When GaMnInCl$_6$ (P312, #149) is calculated with GGA-PBEsol, the crystal density is 3.141 g/cc, the mean nearest-neighbour (NN) spacing is 2.472 Å, the lattice parameter a is 6.324 Å, the cell parameter along the c axis is 6.902 Å and the average nearest-neighbor distance at the 2-coordinate Cl site is 2.434 Å.